Simulation summary

With the study of doping limits (r²SCAN+rVV10, against HSE06's band edges), we obtain for NaCl-type barium selenide a depth of the n-type pinning level below the bottom of the conduction band of -1.53 eV and a VBM-referenced Fermi energy at the hole-doping limit of -0.43 eV.